DFT results

Task: estimate the r²SCAN+D3(BJ) result for monoclinic Hf3Ti2S5Se5 (Cm, #8).
Answer: shortest distance from Se to its first shell of neighbours 2.505 Å and longest distance from Se to its first shell of neighbours 2.701 Å